First-principles data

* CrGeSe3 in R-3: r2SCAN+rVV10 net magnetisation per formula unit 3.0 μ_B
* Pd2SrF11 in I4/mcm, #140: r2SCAN net magnetisation per formula unit 1.00 μ_B
* Ir4ZnAl3 in Im-3m: r2SCAN net magnetisation per formula unit 0.00 μ_B
* NaMoO3 in P-1: r2SCAN+U net magnetisation per formula unit 0.00 μ_B
* Zn3Hg in P63/mmc, #194: r2SCAN net magnetisation per formula unit 0.00 μ_B
* Ru4Co3 in R-3m: PBEsol net magnetisation per formula unit 2.45 μ_B
* Cu3Pt2Co3 in P-4m2, #115: BLYP (remark: another spin order may be lower) net magnetisation per formula unit 5.86 μ_B
* In5RhCe in P4/mmm, #123: optB88-vdW net magnetisation per formula unit 1.04 μ_B
* PtCs2I2Cl4 in I4/mmm, #139: r2SCAN+rVV10 net magnetisation per formula unit 0.00 μ_B
* Ni2CoTa in Cmcm, #63: r2SCAN net magnetisation per formula unit 0.00 μ_B
* GaMnHf in Amm2, #38: r2SCAN net magnetisation per formula unit 0.00 μ_B
* V2MnBaNa2O8 in P-3, #147: r2SCAN+U (remark: the magnetic order is undecided) net magnetisation per formula unit 5.00 μ_B
* tetragonal KO2 in I4/mmm: PBE net magnetisation per formula unit 1.00 μ_B
* Ag3GeTe4 in Pm-3m, #221: r2SCAN+rVV10 net magnetisation per formula unit 0.00 μ_B
* MgGe in P4/mmm, #123: PBEsol net magnetisation per formula unit 0.00 μ_B
* LuHfF7 in P21/c: r2SCAN net magnetisation per formula unit 0.00 μ_B
* CoAcPH in P4/nmm, #129: r2SCAN net magnetisation per formula unit 0.77 μ_B
* NiC in P-3m1, #164: r2SCAN+rVV10 (remark: the magnetic order is undecided) net magnetisation per formula unit 0.79 μ_B
* SnMn3C in Pm-3m, #221: PBE (remark: other calculations of this phase find no net moment) net magnetisation per formula unit 3.17 μ_B
* CoTl2I4 in I-42m, #121: r2SCAN net magnetisation per formula unit 3.00 μ_B
* Mn2Tl3V3O14 in P31m: r2SCAN (remark: another spin order may be lower) net magnetisation per formula unit 4.00 μ_B
* CrCuTeO6 in Pnn2, #34: r2SCAN+U net magnetisation per formula unit 1.00 μ_B
* WO3 in P-3m1, #164: r2SCAN net magnetisation per formula unit 0.00 μ_B
* Al3Au4 in I4/mmm, #139: r2SCAN net magnetisation per formula unit 0.00 μ_B
* TlMnY in P-62m, #189: r2SCAN (remark: the magnetic order is undecided) net magnetisation per formula unit 1.60 μ_B
* VZnLiO4 in Pna21, #33: r2SCAN net magnetisation per formula unit 0.00 μ_B
* PtCo in R-3m, #166: LDA net magnetisation per formula unit 2.08 μ_B
* Ni4ThCa in P6/mmm, #191: r2SCAN (remark: the magnetic order is undecided) net magnetisation per formula unit 0.00 μ_B
* Co7Ta4Ge6 in Im-3m, #229: PBE+rVV10L (remark: another spin order may be lower) net magnetisation per formula unit 4.67 μ_B
* SrInBS4 in I222: HSEsol net magnetisation per formula unit 0.00 μ_B
* L12 FeNi3: LDA net magnetisation per formula unit 4.6 μ_B
* Fe5TiSi2 in R-3m, #166: r2SCAN net magnetisation per formula unit 4.01 μ_B